Q: What does r²SCAN give for Sr4Al3Si [Pmm2]?
A: The energy above hull is 51 meV/atom, the cohesive energy is 3.13 eV/atom, the states at Fermi level is 0.68 per eV per atom, the unenhanced Sommerfeld coefficient is 12.88 mJ/(mol K²) and the density is 2.97 g/cm³.

Task: estimate the r²SCAN result for ScFe6Ge4 [R-3m, No. 166].
Answer: energy above hull 0.0 meV/atom, cohesive energy 4.55 eV/atom, states at Fermi level 0.26 per eV per atom, unenhanced Sommerfeld coefficient 6.8 mJ/(mol K²) and density 7.44 g/cm³

Task: estimate the r²SCAN result for La3Ge4 [Cmcm, No. 63].
Answer: energy above hull 29 meV/atom, cohesive energy 4.76 eV/atom, states at Fermi level 0.42 per eV per atom, unenhanced Sommerfeld coefficient 6.93 mJ/(mol K²) and density 6.49 g/cm³

Q: What does r²SCAN give for Mg6Rh [Cmcm, No. 63]?
A: The energy above hull is 38 meV/atom, the cohesive energy is 2.44 eV/atom, the states at Fermi level is 0.43 per eV per atom, the unenhanced Sommerfeld coefficient is 7.07 mJ/(mol K²) and the density is 2.91 g/cm³.

Task: estimate the r2SCAN+rVV10 result for NiCo2Se6 [C2/m, No. 12].
Answer: energy above hull 58 meV/atom, cohesive energy 3.75 eV/atom, states at Fermi level 0.42 per eV per atom, unenhanced Sommerfeld coefficient 9.00 mJ/(mol K²) and density 6.34 g/cm³

Task: estimate the r²SCAN result for Y3FeNi8 [R-3m, No. 166].
Answer: energy above hull 48 meV/atom, cohesive energy 4.80 eV/atom, states at Fermi level 0.87 per eV per atom, unenhanced Sommerfeld coefficient 24.6 mJ/(mol K²) and density 7.63 g/cm³

Q: What does r²SCAN give for Zr5H8 [I4/m]?
A: The energy above hull is 4 meV/atom, the cohesive energy is 4.21 eV/atom, the states at Fermi level is 0.24 per eV per atom, the unenhanced Sommerfeld coefficient is 7.4 mJ/(mol K²) and the density is 5.66 g/cm³.

Q: What does r²SCAN give for Sc3Pd4Ag [R-3m, No. 166]?
A: The energy above hull is 20 meV/atom, the cohesive energy is 4.70 eV/atom, the states at Fermi level is 0.62 per eV per atom, the unenhanced Sommerfeld coefficient is 11.60 mJ/(mol K²) and the density is 8.05 g/cm³.

Q: What does r²SCAN give for Zr4AuC2Sb [P-6m2]?
A: The energy above hull is 64 meV/atom, the cohesive energy is 6.32 eV/atom, the states at Fermi level is 0.64 per eV per atom, the unenhanced Sommerfeld coefficient is 12.00 mJ/(mol K²), the density is 8.40 g/cm³ and the formation energy with spin-orbit coupling is -0.835 eV/atom.

Q: What does r²SCAN give for CuMnSnSe4 [Imma, No. 74]?
A: The energy above hull is 9 meV/atom, the cohesive energy is 3.45 eV/atom, the states at Fermi level is 0.28 per eV per atom, the unenhanced Sommerfeld coefficient is 4.69 mJ/(mol K²), the density is 5.83 g/cm³ and the formation energy with spin-orbit coupling is -0.521 eV/atom.

Task: estimate the r²SCAN result for Ba2Pd4ZnAs3 [P-4m2, No. 115].
Answer: energy above hull 68 meV/atom, cohesive energy 3.86 eV/atom, states at Fermi level 0.52 per eV per atom, unenhanced Sommerfeld coefficient 12.2 mJ/(mol K²) and density 7.87 g/cm³

Q: What does r²SCAN give for Pd5Ag4Au [P4/mmm, No. 123]?
A: The energy above hull is 20 meV/atom, the cohesive energy is 3.61 eV/atom, the states at Fermi level is 0.39 per eV per atom, the unenhanced Sommerfeld coefficient is 9.1 mJ/(mol K²), the density is 12.03 g/cm³ and the formation energy with spin-orbit coupling is -0.070 eV/atom.

Task: estimate the r²SCAN result for SrCaSi2 [Pmc2_1, No. 26].
Answer: energy above hull 25 meV/atom, cohesive energy 3.86 eV/atom, states at Fermi level 0.30 per eV per atom, unenhanced Sommerfeld coefficient 2.80 mJ/(mol K²) and density 2.97 g/cm³

Task: estimate the r²SCAN result for CrMn6GaN2 [P4/mmm, No. 123].
Answer: energy above hull 7 meV/atom, cohesive energy 3.91 eV/atom, states at Fermi level 0.32 per eV per atom, unenhanced Sommerfeld coefficient 7.6 mJ/(mol K²) and density 6.33 g/cm³

Task: estimate the r²SCAN result for YMnFeGe2 [I-4m2, No. 119].
Answer: energy above hull 9 meV/atom, cohesive energy 4.48 eV/atom, states at Fermi level 0.19 per eV per atom, unenhanced Sommerfeld coefficient 2.25 mJ/(mol K²) and density 6.66 g/cm³

Q: What does r²SCAN give for Ba2Pd6SnGe [C2/m]?
A: The energy above hull is 31 meV/atom, the cohesive energy is 4.22 eV/atom, the states at Fermi level is 0.42 per eV per atom, the unenhanced Sommerfeld coefficient is 10.0 mJ/(mol K²), the density is 7.99 g/cm³ and the formation energy with spin-orbit coupling is -0.639 eV/atom.

Q: What does r2SCAN+rVV10 give for In4Bi [P-3m1]?
A: The energy above hull is 66 meV/atom, the cohesive energy is 2.58 eV/atom, the states at Fermi level is 0.45 per eV per atom, the unenhanced Sommerfeld coefficient is 5.35 mJ/(mol K²), the density is 8.16 g/cm³ and the formation energy with spin-orbit coupling is 0.051 eV/atom.

Q: What does r²SCAN give for Mg5Ir2AgIn2 [P4/mbm, No. 127]?
A: The energy above hull is 100 meV/atom, the cohesive energy is 3.29 eV/atom, the states at Fermi level is 0.28 per eV per atom, the unenhanced Sommerfeld coefficient is 6.6 mJ/(mol K²), the density is 7.40 g/cm³ and the formation energy with spin-orbit coupling is -0.233 eV/atom.

Q: What does r²SCAN give for PdSnAs2 [C2/m, No. 12]?
A: The energy above hull is 62 meV/atom, the cohesive energy is 3.50 eV/atom, the states at Fermi level is 0.29 per eV per atom, the unenhanced Sommerfeld coefficient is 2.76 mJ/(mol K²), the density is 7.49 g/cm³ and the formation energy with spin-orbit coupling is -0.217 eV/atom.

Q: What does r²SCAN give for dinickel phosphide (Ni2P) [Fm-3m, No. 225]?
A: The energy above hull is 0.0 meV/atom, the cohesive energy is 4.75 eV/atom, the states at Fermi level is 0.76 per eV per atom, the unenhanced Sommerfeld coefficient is 5.40 mJ/(mol K²) and the density is 7.00 g/cm³.
As measured, Ni2P (P-62m) has a density of 7.33 g/cm³ (300 K).

Q: What does r²SCAN give for Pd5SnTe [P4/mmm, No. 123]?
A: The energy above hull is 38 meV/atom, the cohesive energy is 4.11 eV/atom, the states at Fermi level is 0.63 per eV per atom, the unenhanced Sommerfeld coefficient is 10.36 mJ/(mol K²), the density is 10.45 g/cm³ and the formation energy with spin-orbit coupling is -0.385 eV/atom.

Task: estimate the r²SCAN result for Ti7Co3 [P6_3mc, No. 186].
Answer: energy above hull 115 meV/atom, cohesive energy 4.83 eV/atom, states at Fermi level 0.97 per eV per atom, unenhanced Sommerfeld coefficient 23.0 mJ/(mol K²) and density 5.60 g/cm³

Q: What does r²SCAN give for Ca2Pt3Al [R-3m]?
A: The energy above hull is 0.0 meV/atom, the cohesive energy is 5.25 eV/atom, the states at Fermi level is 0.38 per eV per atom, the unenhanced Sommerfeld coefficient is 5.34 mJ/(mol K²), the density is 10.37 g/cm³ and the formation energy with spin-orbit coupling is -1.084 eV/atom.

Task: estimate the r²SCAN result for Co5Pt [Cm].
Answer: energy above hull 66 meV/atom, cohesive energy 4.90 eV/atom, states at Fermi level 0.77 per eV per atom, unenhanced Sommerfeld coefficient 10.92 mJ/(mol K²), density 11.68 g/cm³ and formation energy with spin-orbit coupling -0.011 eV/atom